DFT results

We ran r2SCAN with HSE06 band edges on hydrogen at an interstitial site in AlMgLa3S7 (P63) (at the chemical potential limit most favorable to the defect) (remark: further charges may be stable) and found that its energy of formation for net charge +1 with the electron chemical potential at the VBM is -0.15 eV and its energy of formation for net charge -1 with the electron chemical potential at the VBM is 3.70 eV.
We ran r2SCAN with HSE06 band edges on interstitial Sr in Sr3WN4 (Pmn21) (in the growth that favours it most) (remark: further charges may be stable) and found that its energy of formation for net charge +2 with the electron chemical potential at the VBM is -1.48 eV, its energy of formation for net charge +1 with the electron chemical potential at the VBM is 0.90 eV and its energy of formation for net charge 0 with the electron chemical potential at the VBM is 3.26 eV.
We ran r2SCAN with HSE06 band edges on a substitutional aluminum impurity at the silicon site in PtSr8Si2O14 (C2) (at the chemical potential limit most favorable to the defect) (remark: further charges may be stable) and found that its energy of formation for net charge -1 with the electron chemical potential at the VBM is 1.19 eV.
We ran r2SCAN+rVV10 with HSE06 band edges on tellurium on the cadmium site in BeCd3Te4 (P-43m) (at the chemical potential limit most favorable to the defect) (remark: further charges may be stable) and found that its energy of formation for net charge +2 with the electron chemical potential at the VBM is 0.69 eV, its energy of formation for net charge +1 with the electron chemical potential at the VBM is 0.93 eV, its energy of formation for net charge 0 with the electron chemical potential at the VBM is 1.42 eV, its energy of formation for net charge -1 with the electron chemical potential at the VBM is 2.82 eV and its energy of formation for net charge -2 with the electron chemical potential at the VBM is 4.10 eV.